First-principles data

When Li₂SiF₆ (lithium hexafluorosilicate) in P321 is calculated with r2SCAN meta-GGA, the highest longitudinal-optic (LO) polar mode frequency is 847 cm-1.

When SrZn2P2 in P-3m1 is calculated with r2SCAN meta-GGA, the highest longitudinal-optic (LO) polar mode frequency is 321 cm-1.

When B-type promethium oxide is calculated with r2SCAN meta-GGA, the highest longitudinal-optic (LO) polar mode frequency is 601 cm-1.

We ran r2SCAN meta-GGA on La₆Al₂SiS₁₄ in P3 and found that its highest longitudinal-optic (LO) polar mode frequency is 554 cm-1.

We ran r2SCAN meta-GGA on La₆MgSn₂S₁₄ in P3 and found that its highest longitudinal-optic (LO) polar mode frequency is 404 cm-1.

When Sr(VO)2(PO4)2 in Fdd2 is calculated with r2SCAN+U and HSE06, the highest longitudinal-optic (LO) polar mode frequency is 1145 cm-1.

We ran r2SCAN and HSE06 on PdGaF₆ in P1̄ and found that its highest longitudinal-optic (LO) polar mode frequency is 652 cm-1.

We ran r2SCAN+U and HSE06 on SrZnMn(PO4)2 in P-1 and found that its highest longitudinal-optic (LO) polar mode frequency is 1184 cm-1.

We ran r2SCAN meta-GGA on Y₂(SeO₃)₃ (yttrium selenite) in P1̄ and found that its highest longitudinal-optic (LO) polar mode frequency is 926 cm-1.

When MgHgS₂ in Pmc2₁ is calculated with r2SCAN meta-GGA, the highest longitudinal-optic (LO) polar mode frequency is 385 cm-1.

We ran r2SCAN and r2SCAN+rVV10 on AgMg₂InTe₄ in I4̄2m and found that its highest longitudinal-optic (LO) polar mode frequency is 281 cm-1.

We ran r2SCAN meta-GGA on K₃V₅O₁₄ (potassium pentavanadate) in P31m and found that its highest longitudinal-optic (LO) polar mode frequency is 1056 cm-1.

When Nb₂RuPtSn₂ in I4̄2d is calculated with r2SCAN meta-GGA, the highest longitudinal-optic (LO) polar mode frequency is 267 cm-1.

When LuBi₃O₆ in R3̄ is calculated with r2SCAN meta-GGA, the highest longitudinal-optic (LO) polar mode frequency is 621 cm-1.